{"formula": "Cu1 Pd6 Zr1", "sg": "P4/mmm", "xc": "r²SCAN", "real relative permittivity (n² − k²) at 633 nm": 10, "imaginary part of the dielectric function at 633 nm": 27}